YFe2Al10 (Cmcm), isolated Si solute atom by r2SCAN (remark: it replaces Al) => enthalpy of solution at saturation 0.11 eV, change in volume on solute incorporation -5.0 Å³ per solute atom
Sc5Si3 (P63/mcm), dilute B incorporated on the Si sublattice (BSi) by r2SCAN => enthalpy of solution at saturation 0.93 eV, change in volume on solute incorporation -9.4 Å³ per solute atom